PBEsol predicts that tetragonal Ba$_{2}$OTe in P4/nmm (-2% biaxial strain in the (001) plane) has a m$_{h}$* (harmonic average over directions) of 0.425 m_e, a median energy of optical transitions of 5.238 eV, a strain-induced change in total energy of 8.784 meV/atom and a half-trace of the in-plane stress tensor (compression negative) of -2.276 GPa.
TASK gives rhombohedral Ag$_{6}$TeO$_{6}$ in R$\bar{3}$ a m$_{h}$* (harmonic average over directions) of 1.449 m_e.
PBEsol predicts that monoclinic MgGeIn$_{2}$Sb$_{2}$O$_{8}$ in Cm (on the lattice of MgGeAl2In2O8) has a m$_{h}$* (harmonic average over directions) of 1.702 m_e.
PBEsol predicts that tetragonal GaBF$_{4}$ in I$\bar{4}$2m has a m$_{h}$* (harmonic average over directions) of 3.100 m_e, a Voigt–Reuss–Hill shear modulus of 4.46 GPa, a Hill Young's modulus E$_{H}$ of 12.52 GPa, a c$_{11}$ of 24.21 GPa and a c$_{12}$ of 21.27 GPa.